Compound & Symmetry & Theory & Result \\
\hline
bcc cobalt & - & DFT (PBE) & volume of the conventional unit cell (2 atoms) 22.31 Å³ \\
Ir1 Ni2 Sr2 & #71 & DFT (PBEsol) & volume of the conventional unit cell (Z = 2) 201.0 Å³ \\
BaCo2O3 & Cmmm & PET-OMat-S (machine-learned potential) & volume of the conventional unit cell (Z = 2) 185.6 Å³ \\
half-Heusler TiPdGe & - & DFT (PBEsol) & volume of the conventional unit cell (Z = 4) 203.7 Å³ \\